AlB4Nb (#191) / DFT (r2SCAN) / bulk modulus B: 235 GPa
LaMgCo2Ge2 (P4mm) / DFT (r2SCAN) / bulk modulus B: 78 GPa
MoV2 (#227) / DFT (PBEsol) / bulk modulus B: 230 GPa
Cr2MnRu (#99) / DFT (r2SCAN) / bulk modulus B: 135 GPa
B2Be2H4O10Y2 (#4) / r²SCAN+rVV10 / bulk modulus B: 156 GPa
LiMo2O4 (#74) / r²SCAN+U / bulk modulus B: 91 GPa
TaNb (Fd-3m) / DFT (r2SCAN) / bulk modulus B: 189 GPa
BTaW (#127) / HISS / bulk modulus B: 317 GPa